| crystal | symmetry | system | method | room-temperature resistivity [micro-ohm cm] |
|---|---|---|---|---|
| rhombohedral Zr3B4S | R-3m | - | DFT-r2SCAN | 14 |
| Y2NiZn | Fm-3m | - | DFT-PBEsol | 30 |
| LaAu2ZnAl2 | P-3m1 | on the lattice of LaAu2ZnGa2 | DFT-PBEsol | 37 |
| cubic YCu | Pm-3m | - | DFT-r2SCAN | 19 |